Calculated properties

Crystal	Space group	Theory	Result
ZnMnCr4Se8	No. 216	DFT (r2SCAN)	cell volume V 1190 Å³; number of formula units Z 4
Ta6CSb	No. 148	hybrid DFT (HSE06)	cell volume V (hexagonal axes) 405.7 Å³; number of atoms in the cell 24
PtZn3	No. 139	DFT (PBEsol)	cell volume V 109.9 Å³; number of atoms in the cell 8; volume per atom 13.74 Å³
CuWMoAl	No. 216	DFT (PBE)	cell volume V 238.3 Å³; number of atoms in the cell 16
SnSi4Ge4C	No. 8	GFN1-xTB (tight binding)	cell volume V 413.5 Å³; number of atoms in the cell 20
Ca3UN4	I4/mmm	DFT (PBE)	cell volume V 238.9 Å³; number of formula units Z 2
L12 trinickel aluminide	-	MS0	cell volume V (Z = 1) 43.19 Å³; volume per atom 10.80 Å³
Ca3IrO6	Fm-3m	MACE-MPA-0 (machine-learned potential)	cell volume V 557.1 Å³; number of atoms in the cell 40